{"formula": "zinc chromium plutonium oxide ZnCrPuO₆", "sg": "No. 163", "xc": "r2SCAN+U", "Pu 5f orbital occupancy per atom": 4.7, "occupied Pu 5f band centre relative to the VBM [eV]": -2.69, "O 2p orbital occupancy per atom": 4.7, "occupied O 2p band centre relative to the VBM [eV]": -3.38}